When the (011) surface of SrS3 (Aea2) (ending in Sr over 2 S, from the bulk band edges) is calculated with r2SCAN+rVV10, the surface electron affinity χ is 2.97 eV.